With r2SCAN+U, we obtain for Sr2CrTiO6 [P4/mmm] a conventional cell volume of 231.6 Å³ and a number of atoms in the cell of 20.
Calculations on Fe2CoNiB2 [Cm] with DFT (PBEsol) yield a conventional cell volume (12 atoms) of 103.1 Å³ and a volume per atom of 8.591 Å³.
Calculations on NbMoRhAl [P4mm] with DFT (PBEsol) yield a conventional cell volume (4 atoms) of 60.65 Å³ and a volume per atom of 15.16 Å³.
With DFT (r2SCAN), we obtain for Heusler LiPd2Si a conventional cell volume of 205.8 Å³ and a number of formula units Z of 4.
With r2SCAN+rVV10, we obtain for Rb2Na3Br5 [C2/m] a conventional cell volume of 633.2 Å³ and a number of formula units Z of 2.
With DFT (PBEsol), we obtain for HfTa2Zn3 [P4/mmm] a conventional cell volume of 96.46 Å³, a number of atoms in the cell of 6 and a volume per atom of 16.08 Å³.
With DFT (PBEsol), we obtain for CaAu2 [I4/mmm] a conventional cell volume of 123.1 Å³ and a number of formula units Z of 2.
With DFT (PBEsol), we obtain for Ta2NbRu [Fm-3m] a conventional cell volume of 260.3 Å³, a number of formula units Z of 4 and a volume per atom of 16.27 Å³.
With DFT (PBE), we obtain for FeAlF5 [Immm] a conventional cell volume of 171.8 Å³ and a number of atoms in the cell of 14.
With DFT (r2SCAN), we obtain for Lu2IrCo [P4/mmm] a conventional cell volume (4 atoms) of 73.15 Å³.
With DFT (PBEsol), we obtain for V6CrFe [P4/mmm] a conventional cell volume (8 atoms) of 97.22 Å³.
With DFT (PBEsol), we obtain for La2SnO [P4/nmm] a conventional cell volume of 204.9 Å³ and a number of formula units Z of 2.